DFT results

Task: estimate the HSE06 result for vanadyl phosphate [P4/nmm].
Answer: calculated Eg 2.98 eV

Q: What does r2SCAN give for PbPdSi(P2O7)2 [P21/m]?
A: The elastic stiffness C44 is 31.8 GPa, the elastic stiffness C55 is 51.3 GPa, the elastic stiffness C66 is 61.6 GPa, the elastic stiffness C15 is 9.5 GPa, the elastic stiffness C25 is 18.1 GPa and the elastic stiffness C35 is 23.0 GPa.

Task: estimate the r2SCAN result for barium dititanate [C2].
Answer: enthalpy of formation -3.39 eV atom⁻¹

Q: What does r2SCAN give for Cu6GeNbS8 [P63mc]?
A: The number of 3p electrons per sulfur atom in filled states is 4.7 and the band center ε_3p − EF of occupied S states is -3.70 eV.

Q: What does r2SCAN give for magnesium heptaboride [Imma]?
A: The position of the strongest Raman peak is 503 1/cm, the area % of the strongest Raman peak is 42, the absolute Raman scattering efficiency of the strongest line is 4600 ×10⁻⁹ per cm per sr, the total Raman scattering efficiency is 11000 ×10⁻⁹ per cm per sr and the average ion-clamped dielectric constant is 8.61.

Task: estimate the r2SCAN+rVV10 result for SrZn2Sb2 [P4/nmm].
Answer: enthalpy of formation -0.46 eV atom⁻¹

Task: estimate the HSE06 result for In2Al(001) surface [C2/c] (t_film = 11.1 Å) (remark: doubtful).
Answer: mean density of states in a window of roughly ±0.2 eV centred on EF 0.419 states/eV per atom

Q: What does r2SCAN give for TaRhNi4 [F-43m] ((001) in-plane biaxial strain of +1.5%)?
A: The minimum optical phonon frequency ω_min at the Γ point (imaginary modes negative) is 108.5 1/cm.

Task: estimate the DD-RSH-CAM result for H(i) in HgBeS2 [Pna21].
Answer: (-/+) transition level above the valence band 2.55 eV and (-/+) transition level below the conduction band 0.40 eV

Task: estimate the r2SCAN result for CaSnRuO6 [P-31c].
Answer: absolute value of the nuclear quadrupole coupling constant of oxygen 2.78 MHz and highest ν_NQR(O) 0.790 MHz

Q: What does r2SCAN give for bcc palladium?
A: The mean density of states in a window of roughly ±0.2 eV centred on EF is 1.240 states/eV per atom and the mean carrier speed at the Fermi energy is 4.879 10⁵ m/s.

Task: estimate the r2SCAN result for Sc2Au6In [C2/m].
Answer: modulus of elasticity in shear 28.5 GPa, E 79.3 GPa, Poisson's ratio ν 0.39, ρ_calc 13.8 g/cm³, hydrostatic bulk modulus 121 GPa and universal anisotropy factor AU 3.6

Task: estimate the CHGNet 0.3.0 (machine-learned potential) result for ordered Sn2.5Si0.5C2 [Cm].
Answer: average volume per atom 18.7 A^3/atom

Task: estimate the r2SCANh result for AgIn3As2Te2 [Fmm2].
Answer: calculated minimum direct energy gap 0.66 eV, ρ_calc 5.73 g/cm³ and E_compound − E_competing phases 50 meV/atom

In experiments on unstrained BaSiO3 (amorphous), the refractive index is 1.646 (at 589 nm).
Task: estimate the r2SCAN result for BaSiO3 [R-3m] (-4.5% uniaxial strain along [1-100]).
Answer: minimum optical phonon frequency ω_min at the Γ point (imaginary modes negative) 101.3 1/cm, average high-frequency dielectric constant 3.684 and direction-averaged n(0) 1.919

Q: What does r2SCAN+U give for Tl3Mg2NiF9 [P-3m1]?
A: The splitting between the top valence band and the next same-spin band is 0.00 eV.

Task: estimate the r2SCAN+rVV10 result for ScAsO3 [R-3] (temperature: 300).
Answer: κL (avg., isotopically pure, 300 K, r2SCAN-BTE) 15.61 W/(m·K), four-phonon scattering fraction for heat-carrying modes at 300 K from the Boltzmann transport equation with r2SCAN 3.5 % and Λ50 at 300 K (phonon BTE, r2SCAN) 77.5 nm

Q: What does r2SCAN+rVV10 give for BaTiSe2S [P4/mmm]?
A: The DOS(EF) is 0.21 per eV per atom.

Q: What does r2SCAN with HSE06 band edges give for H(i) in monoclinic strontium metaniobate (remark: further charges may be stable)?
A: The number of unpaired electrons per defect of charge +1 is 0.00 and the number of unpaired electrons per defect of charge 0 is 1.

Task: estimate the r2SCAN result for CuZn4Ga [I4/mcm].
Answer: Cu-3d N(EF) per eV per Cu atom 0.062, Zn-3d N(EF) per eV per Zn atom 0.007, Ga-4s N(EF) per eV per Ga atom 0.064 and Ga-4p N(EF) per eV per Ga atom 0.33

Q: What does r2SCAN+rVV10 give for K3BAs2 [C2/c]?
A: The root mean square displacement (RMSD) of As along the crystallographic a axis at 298 K is 0.146 Å, the root-mean-square displacement of arsenic atoms along b at 298 K is 0.174 Å and the rms displacement of As along c at 298 K is 0.142 Å.

Q: What does r2SCAN give for Ba3Si6O12N2 [P-3] (at 300 K)?
A: The a-axis lattice thermal conductivity is 3.6 W/(m·K), the κph ∥ b is 3.6 W/(m·K) and the lattice thermal conductivity along the c axis is 2.1 W/(m·K).

Task: estimate the r2SCAN result for Mg2Zn3SeS4 [I-4m2] (at a temperature of 300 K).
Answer: size of cubic forces relative to harmonic forces in per cent for classical thermal motion 20, four-phonon percentage of the total scattering rate of heat-carrying phonons 13 and percentage contribution of tunneling to thermal conductivity 2

Q: What does r2SCAN give for MnCu4In [P63mc]?
A: The DOS(EF) is 0.27 per eV per atom.

Task: estimate the r2SCAN result for Sc3ZrCu2 [P4/mmm] ((001) in-plane biaxial strain of -1.2%).
Answer: average volume per atom 19.0 A^3/atom

Task: estimate the r2SCAN result for Ca3Ni4Ga7 [C2/m].
Answer: plasma frequency 3.75 eV, rms Fermi velocity ⟨v_F²⟩^(1/2) 4.56 ×10⁵ m/s, bulk resistivity × electron mean free path 17.0 ×10⁻¹⁶ Ω m², lowest plasma frequency ωp 2.86 eV, maximum plasma energy ħω_p 4.79 eV and product of bulk resistivity and mean free path (ρ0λ) along the optimal axis 10.9 ×10⁻¹⁶ Ω m²

Task: estimate the r2SCAN + spin-orbit coupling result for AgAsS2 [R-3].
Answer: a-axis electrical conductivity per relaxation time σ/τ of the undoped material at 900 K 0.00053 ×10¹⁸ per Ω m s and intrinsic σ/τ along c at 900 K 0.00068 ×10¹⁸ per Ω m s

Task: estimate the r2SCAN+rVV10 with HSE06 band edges result for H(i) in ordered Mg0.5Zn0.5Se [Pmn21] (in the growth regime where the defect forms most readily).
Answer: midgap formation energy 1.99 eV

Q: What does r2SCAN with HSE06 band edges give for V(S) in Mg4P6N12S [I-43m] (remark: further charges may be stable)?
A: The emission FWHM at 300 K for electron capture in charge state +1 is 0.59 eV.

Task: estimate the r2SCAN result for Sr2CePaO6 [P21/c].
Answer: mean atoms-in-molecules (AIM) basin volume for Sr 17.4 Å3, mean atoms-in-molecules (AIM) basin volume for Ce 17.9 Å3, mean atoms-in-molecules (AIM) basin volume for Pa 15.7 Å3 and mean atoms-in-molecules (AIM) basin volume for O 15.9 Å3

Task: estimate the r2SCAN result for CaAgZn2F8 [I-4m2].
Answer: mean atoms-in-molecules (AIM) basin volume for Ag 14.4 Å3, mean atoms-in-molecules (AIM) basin volume for Ca 11.1 Å3, mean atoms-in-molecules (AIM) basin volume for Zn 11.7 Å3 and mean atoms-in-molecules (AIM) basin volume for F 15.3 Å3

Task: estimate the PET-OMAD-S (machine-learned potential) result for Nb2Ru4Mo3 [P-3m1].
Answer: enthalpy of formation 0.07 eV atom⁻¹